DFT results

KLu2NbO6 [R3] by r²SCAN => volume of the conventional unit cell (hexagonal axes, Z = 3) 421.3 Å³